Simulation summary

[r²SCAN+rVV10] TaFeTe2 (space group Cm): ΔV_vac across the monolayer = 0.13 eV, layer thickness between outermost atomic planes = 3.56 angstrom, single-layer strain on separation from the parent crystal = 0.0 %, layer-to-layer distance in the crystal = 6.82 angstrom, shortest interlayer contact = 4.00 angstrom